Simulation summary

Crystal  Space group  Case  Method  Remark  Result
Ag2Al5  R-3m  -  DFT-r2SCAN  -  rms electron speed at EF 1.08 ×10⁶ m/s; ħω_ln 20 meV; α²F(ω)/ω-weighted RMS phonon energy 26 meV; electron-phonon coupling constant λ times mean square phonon energy 280 meV²; phonon energy at which the cumulative electron-phonon coupling λ(ω) reaches half its total 24 meV; ħω_max 42 meV
CaAu2GeSe2S2  C2  -  r2SCAN+rVV10  elastically unstable  single-crystal elastic constant C44 -1.2 GPa; single-crystal elastic constant C55 13.9 GPa; single-crystal elastic constant C66 -1.0 GPa; single-crystal elastic constant C15 -12.4 GPa; single-crystal elastic constant C25 1.4 GPa; single-crystal elastic constant C35 -9.4 GPa
Sn6STe5  P-3m1  at the lattice parameters of Pb6STe5  r2SCAN+rVV10+SOC  doubtful  average DOS within approximately ±0.4 eV of the Fermi level 0.086 states/eV per atom
Pna21 MgGeN2(010) on P63/mmc InGaO3(0001)  -  -  r2SCAN+rVV10 with HSE06 band edges  -  valence band offset Ev(MgGeN2) − Ev(InGaO3) 1.02 eV; conduction band offset Ec(MgGeN2) − Ec(InGaO3) 1.89 eV
La5Ni2Sn4  Pbam  -  DFT-PBE  -  net magnetization 0.00 Bohr magnetons per atom
Fe5Co6Zn  Immm  -  r2SCAN + SOC  -  magnetic anisotropy constant K 0.041 MJ/m³; E_MAE 0.0032 meV per magnetic atom; μ₀H_a 0.050 T; magnetic hardness parameter √(K/(μ₀M_s²)) 0.11; theoretical (BH)_max 80 kJ/m³; spin-only magnetisation 2.05 T
ordered Mg0.5Hg0.5S  I-42d  -  MS2  -  hole conductivity effective mass (directional harmonic mean) 0.567 m₀
MoP2  Cmc2_1  p-type carriers  r2SCAN + SOC  The undoped crystal's own electrons and holes change the coefficient by 10 μV/K or more up to 10²¹ per cm³ at 300 K, up to 10²¹ at 600 K and up to 10²¹ at 900 K, and the second set's often at heavier doping and lower temperature too. Those values, of which some even have their sign reversed, hang on the overlap, and on giving electrons and holes the same relaxation time. r2SCAN can close a real gap. HSE06 gives these bands no gap  thermopower S with 1e+18 carriers/cm³ at 300 K 1 μV K⁻¹; thermopower S with 1e+19 carriers/cm³ at 300 K 1 μV K⁻¹; thermopower S with 1e+20 carriers/cm³ at 300 K 1 μV K⁻¹; thermopower S with 1e+21 carriers/cm³ at 300 K 1 μV K⁻¹
Er3NiAl3Ge2  P-62m  -  DFT-r2SCAN  -  one-dimensional rms displacement of Er atoms at 0 K 0.032 Å; one-dimensional rms displacement of Ni atoms at 0 K 0.044 Å; one-dimensional rms displacement of Al atoms at 0 K 0.052 Å; one-dimensional rms displacement of Ge atoms at 0 K 0.039 Å
SrMn2As2  I4/mmm  -  DFT-r2SCAN  -  net magnetization 0.00 Bohr magnetons per atom
Fe3NiP2  Pmc2_1  -  DFT-r2SCAN  -  shear modulus 98.2 GPa; Young modulus 256 GPa; Poisson's ratio ν 0.30; density 7.29 g/cc; bulk modulus 213 GPa; universal elastic anisotropy (AU) 0.13
Ir3OsP3Te3Se2  R3  -  r2SCAN+rVV10  -  formation energy per atom -0.44 eV per atom
Mg3PdO2(BO3)2  C2/m  absolute temperature 300 K  DFT-r2SCAN  -  lattice thermal conductivity κL 25 W/mK; isotope-pure lattice thermal conductivity (LTC) 26 W/mK; lattice thermal conductivity including grain-boundary scattering (100 nm grains) 15 W/mK; phonon thermal diffusivity Dph 9.0 mm²/s; isochoric volumetric heat capacity 2.76 MJ/(m³ K); heat-capacity-weighted relative anharmonic linewidth (% of phonon frequency) 0.79
LaAgP4O12  P2_1/c  -  DFT-r2SCAN  -  Fröhlich polaron constant α of conduction electrons 3.08; conduction-band polaron binding energy 177 meV; polaronic electron mass 1.2 m₀; ⟨ħω_LO⟩ 55 meV
RbGeH3  R3m  -  r2SCAN+rVV10  -  bulk elastic modulus 13 GPa
K6ZnS4  P63mc  -  DD-RSH-CAM with spin-orbit coupling  -  computed bandgap difference (lowest direct − fundamental, DD-RSH-CAM) 0.00 eV